r²SCAN shifted to the HSE06 gap run on MnTiS3 (R-3) finished: computed onset above band gap = 0.04 eV, onset of direct absorption at 10 per μm = 1.60 eV, direct absorption at 589 nm = 51 per μm, efficiency of an ideal solar cell 0.5 μm thick by direct absorption = 30.5 %
Boltzmann equation in PET-MAD, on a structure that the potential relaxed and DFT didn't run on OsBeSi (Fdd2, orthorhombic), temperature: 300 finished: mean lattice thermal conductivity at 300 K by the Boltzmann equation in a learned potential = 19.76 W/(m K), lattice thermal conductivity in its best direction at 300 K by the Boltzmann equation in a learned potential = 22.22 W/(m K), lattice thermal conductivity in its worst direction at 300 K by the Boltzmann equation in a learned potential = 16.37 W/(m K), ratio of the best direction's lattice thermal conductivity to the worst's at 300 K by the Boltzmann equation in a learned potential = 1.36, mean lattice thermal conductivity with one isotope of each element at 300 K by the Boltzmann equation in a learned potential = 20.10 W/(m K), mean width of the phonons, as a share of their frequency, at 300 K by the Boltzmann equation in a learned potential = 0.90 %
r2SCAN run on CsCdAs (P4/nmm, tetragonal) finished: computed smallest direct gap = 0.534 eV
r2SCAN run on Ni2P (Pnma) finished: colour CIELAB (L*) = 76, colour CIELAB (a*) = 0.00, colour CIELAB (b*) = 5, colour CIELAB (C*) = 5
r2SCAN run on CsRh2P2 (I4/mmm) finished: energy of formation = -0.87 eV per atom
r2SCAN run on Ba5Nb4O15 (P-3m1) finished: nearest neighbours (Nb–O) = 1.84 Å, nearest neighbours (Ba–O) = 2.72 Å
HSE06 run on Cu2GaAlTe4(101) slab (I-4, tetragonal), top layer Te, then Ga, from the bulk band edges finished: surface ionization energy = 5.27 eV
r²SCAN0 run on α-calcium fluoride finished: energy of formation = -4.33 eV per atom [experiment: formation enthalpy -1219.6 kJ/mol]